DFT results

r2SCAN meta-GGA run on Sc2MgMn (P4/mmm) (remark: metallic, and in good metals electrons carry most of the heat) finished: bulk/shear modulus ratio = 1.73, longitudinal elastic wave velocity (vl) = 5.52 km/s, transverse sound velocity = 3.15 km/s, average speed of sound = 3.50 km/s, Debye temperature (ΘD) = 376 K, theoretical minimum κL = 0.85 W/(m·K)
r2SCAN meta-GGA run on HoRhZn (Pnma) (remark: metallic, and in good metals electrons carry most of the heat) finished: bulk/shear modulus ratio = 3.40, longitudinal elastic wave velocity (vl) = 3.96 km/s, transverse sound velocity = 1.82 km/s, average speed of sound = 2.05 km/s, Debye temperature (ΘD) = 232 K, theoretical minimum κL = 0.61 W/(m·K)
r2SCAN meta-GGA run on Zr2Fe5B4 (Fmmm) (remark: metallic, and in good metals electrons carry most of the heat) finished: bulk/shear modulus ratio = 2.22, longitudinal elastic wave velocity (vl) = 6.59 km/s, transverse sound velocity = 3.50 km/s, average speed of sound = 3.91 km/s, Debye temperature (ΘD) = 523 K, theoretical minimum κL = 1.5 W/(m·K)
r2SCAN meta-GGA run on BaIr2Ge2 (I4/mmm) (remark: metallic, and in good metals electrons carry most of the heat) finished: bulk/shear modulus ratio = 1.55, longitudinal elastic wave velocity (vl) = 3.73 km/s, transverse sound velocity = 2.20 km/s, average speed of sound = 2.43 km/s, Debye temperature (ΘD) = 261 K, theoretical minimum κL = 0.59 W/(m·K)
r2SCAN+rVV10 run on FeO(O2)(SO4) (P-1) (remark: metallic, and in good metals electrons carry most of the heat) finished: bulk/shear modulus ratio = 1.39, longitudinal elastic wave velocity (vl) = 3.65 km/s, transverse sound velocity = 2.21 km/s, average speed of sound = 2.44 km/s, Debye temperature (ΘD) = 309 K, theoretical minimum κL = 0.81 W/(m·K)
r2SCAN meta-GGA run on Y4MgPdZn2 (R-3m) (remark: metallic, and in good metals electrons carry most of the heat) finished: bulk/shear modulus ratio = 2.17, longitudinal elastic wave velocity (vl) = 4.34 km/s, transverse sound velocity = 2.32 km/s, average speed of sound = 2.59 km/s, Debye temperature (ΘD) = 270 K, theoretical minimum κL = 0.61 W/(m·K)
r2SCAN meta-GGA run on Ti2FeRu (Fm-3m) (remark: metallic, and in good metals electrons carry most of the heat) finished: bulk/shear modulus ratio = 1.91, longitudinal elastic wave velocity (vl) = 6.91 km/s, transverse sound velocity = 3.84 km/s, average speed of sound = 4.28 km/s, Debye temperature (ΘD) = 533 K, theoretical minimum κL = 1.4 W/(m·K)
r2SCAN+rVV10 run on CoVSe2 (P-4m2) (remark: metallic, and in good metals electrons carry most of the heat) finished: bulk/shear modulus ratio = 1.48, longitudinal elastic wave velocity (vl) = 3.36 km/s, transverse sound velocity = 2.00 km/s, average speed of sound = 2.22 km/s, Debye temperature (ΘD) = 242 K, theoretical minimum κL = 0.55 W/(m·K)
r2SCAN meta-GGA run on ScPtGa4 (Cmcm) (remark: metallic, and in good metals electrons carry most of the heat) finished: bulk/shear modulus ratio = 2.78, longitudinal elastic wave velocity (vl) = 4.36 km/s, transverse sound velocity = 2.15 km/s, average speed of sound = 2.41 km/s, Debye temperature (ΘD) = 278 K, theoretical minimum κL = 0.72 W/(m·K)
r2SCAN meta-GGA run on Sc2Co5SnB2 (P4/mbm) (remark: metallic, and in good metals electrons carry most of the heat) finished: bulk/shear modulus ratio = 1.65, longitudinal elastic wave velocity (vl) = 6.59 km/s, transverse sound velocity = 3.81 km/s, average speed of sound = 4.23 km/s, Debye temperature (ΘD) = 554 K, theoretical minimum κL = 1.5 W/(m·K)
r2SCAN meta-GGA run on Ag4PdF7 (P1) finished: bulk/shear modulus ratio = 6.45, longitudinal elastic wave velocity (vl) = 3.47 km/s, transverse sound velocity = 1.24 km/s, average speed of sound = 1.41 km/s, Debye temperature (ΘD) = 173 K, theoretical minimum κL = 0.56 W/(m·K)
r2SCAN meta-GGA run on VCo2Zn (Fm-3m) (remark: metallic, and in good metals electrons carry most of the heat) finished: bulk/shear modulus ratio = 1.74, longitudinal elastic wave velocity (vl) = 6.30 km/s, transverse sound velocity = 3.59 km/s, average speed of sound = 3.99 km/s, Debye temperature (ΘD) = 524 K, theoretical minimum κL = 1.5 W/(m·K)
r2SCAN meta-GGA run on Ca2CuNiN2 (Pmmm) (remark: metallic, and in good metals electrons carry most of the heat) finished: bulk/shear modulus ratio = 1.94, longitudinal elastic wave velocity (vl) = 6.56 km/s, transverse sound velocity = 3.62 km/s, average speed of sound = 4.04 km/s, Debye temperature (ΘD) = 489 K, theoretical minimum κL = 1.3 W/(m·K)
r2SCAN meta-GGA run on Ca2RhIn3 (P63/mmc) (remark: metallic, and in good metals electrons carry most of the heat) finished: bulk/shear modulus ratio = 1.74, longitudinal elastic wave velocity (vl) = 4.30 km/s, transverse sound velocity = 2.46 km/s, average speed of sound = 2.73 km/s, Debye temperature (ΘD) = 285 K, theoretical minimum κL = 0.63 W/(m·K)
r2SCAN meta-GGA run on Y2FeRhGa4 (Amm2) (remark: metallic, and in good metals electrons carry most of the heat) finished: bulk/shear modulus ratio = 2.01, longitudinal elastic wave velocity (vl) = 4.87 km/s, transverse sound velocity = 2.66 km/s, average speed of sound = 2.97 km/s, Debye temperature (ΘD) = 338 K, theoretical minimum κL = 0.83 W/(m·K)
r2SCAN meta-GGA run on Ni2InGa2 (P-3m1) (remark: metallic, and in good metals electrons carry most of the heat) finished: bulk/shear modulus ratio = 2.30, longitudinal elastic wave velocity (vl) = 4.94 km/s, transverse sound velocity = 2.59 km/s, average speed of sound = 2.90 km/s, Debye temperature (ΘD) = 349 K, theoretical minimum κL = 0.92 W/(m·K)
r2SCAN meta-GGA run on α-MgH2 (P42/mnm) finished: bulk/shear modulus ratio = 1.39, longitudinal elastic wave velocity (vl) = 8.44 km/s, transverse sound velocity = 5.11 km/s, average speed of sound = 5.65 km/s, Debye temperature (ΘD) = 780 K, theoretical minimum κL = 2.2 W/(m·K)
r2SCAN meta-GGA run on Mn3Sn2S2 (R-3m) (remark: metallic, and in good metals electrons carry most of the heat) finished: bulk/shear modulus ratio = 1.40, longitudinal elastic wave velocity (vl) = 3.97 km/s, transverse sound velocity = 2.40 km/s, average speed of sound = 2.65 km/s, Debye temperature (ΘD) = 294 K, theoretical minimum κL = 0.68 W/(m·K)
r2SCAN meta-GGA run on ordered Hf0.5Ti0.5Zn2 (F-43m) (remark: metallic, and in good metals electrons carry most of the heat) finished: bulk/shear modulus ratio = 1.55, longitudinal elastic wave velocity (vl) = 5.06 km/s, transverse sound velocity = 2.98 km/s, average speed of sound = 3.31 km/s, Debye temperature (ΘD) = 395 K, theoretical minimum κL = 0.99 W/(m·K)
r2SCAN meta-GGA run on CrCoP2 (Pmn21) (remark: metallic, and in good metals electrons carry most of the heat) finished: bulk/shear modulus ratio = 1.45, longitudinal elastic wave velocity (vl) = 7.10 km/s, transverse sound velocity = 4.26 km/s, average speed of sound = 4.71 km/s, Debye temperature (ΘD) = 606 K, theoretical minimum κL = 1.6 W/(m·K)
r2SCAN meta-GGA run on TiMn3Pt12 (P4/mmm) (remark: metallic, and in good metals electrons carry most of the heat) finished: bulk/shear modulus ratio = 2.42, longitudinal elastic wave velocity (vl) = 4.53 km/s, transverse sound velocity = 2.34 km/s, average speed of sound = 2.62 km/s, Debye temperature (ΘD) = 316 K, theoretical minimum κL = 0.84 W/(m·K)
r2SCAN meta-GGA run on B2 HfPd (remark: metallic, and in good metals electrons carry most of the heat) finished: bulk/shear modulus ratio = 5.71, longitudinal elastic wave velocity (vl) = 3.92 km/s, transverse sound velocity = 1.48 km/s, average speed of sound = 1.68 km/s, Debye temperature (ΘD) = 190 K, theoretical minimum κL = 0.55 W/(m·K)
r2SCAN meta-GGA run on orthorhombic Zr2WO4(PO4)2 finished: bulk/shear modulus ratio = 1.84, longitudinal elastic wave velocity (vl) = 5.51 km/s, transverse sound velocity = 3.09 km/s, average speed of sound = 3.44 km/s, Debye temperature (ΘD) = 408 K, theoretical minimum κL = 1.0 W/(m·K)
r2SCAN+U run on MnZrV2O6 (P1) finished: bulk/shear modulus ratio = 2.57, longitudinal elastic wave velocity (vl) = 7.39 km/s, transverse sound velocity = 3.74 km/s, average speed of sound = 4.19 km/s, Debye temperature (ΘD) = 560 K, theoretical minimum κL = 1.7 W/(m·K)